DFT results

crystal	space group	theory	elastic constant (C11) [GPa]	elastic constant (C12) [GPa]	elastic constant (C13) [GPa]	elastic constant (C33) [GPa]	elastic constant (C44) [GPa]	elastic constant (C66) [GPa]
Ge2Ni9Sc	P4/mmm	r2SCAN	272	147	161	262	115	104